Simulation summary

Within r2SCAN meta-GGA, ScNbO$_3$ (#36) is found to have a conventional cell volume of 458.4 Å³ and a number of formula units Z of 8.
ThTi2O6 (C2/c) was studied in GGA-PBE, where its cell volume V (Z = 4) equals 445.7 Å³.
LiLuGe2O6 (R3) was studied in r2SCAN meta-GGA, where its unit cell volume (hexagonal axes, Z = 3) equals 322.5 Å³ and its volume per atom equals 10.75 Å³.
Sr$_2$RuNbO$_6$ (#123) was studied in GGA-PBE, where its unit cell volume equals 129.7 Å³, its number of formula units Z equals 1 and its volume per atom equals 12.97 Å³.
Within GGA-PBEsol, RuCu3 (P4/mmm) is found to have a unit cell volume (4 atoms) of 48.01 Å³ and a volume per atom of 12.00 Å³.
NiPdAg$_4$ (#47) was studied in r2SCAN meta-GGA, where its conventional cell volume (Z = 1) equals 93.91 Å³.
CaZrP$_2$O$_8$ (#12) was studied in r2SCAN meta-GGA, where its cell volume V (24 atoms) equals 315.8 Å³.
Within GGA-PBE, Sr2PbSnO6 (I4/m) is found to have a volume of the unit cell of 291.4 Å³ and a number of atoms in the cell of 20.
Within DFT-LDA, SrPd$_2$Si$_2$ (#139) is found to have a conventional cell volume of 176.3 Å³ and a number of formula units Z of 2.
Within r2SCAN+rVV10, La$_2$Cu$_2$I (#187) is found to have a volume of the conventional unit cell of 135.4 Å³, a number of atoms in the cell of 5 and a volume per atom of 27.09 Å³.
Within revPBE, ordered Sc$_{0.5}$Ga$_{0.5}$NO$_4$ (#81) is found to have a cell volume V of 159.5 Å³, a number of atoms in the cell of 12 and a volume per atom of 13.30 Å³.
LiMgZrF$_6$ (#149) was studied in r2SCAN meta-GGA, where its cell volume V equals 103.2 Å³ and its number of atoms in the cell equals 9.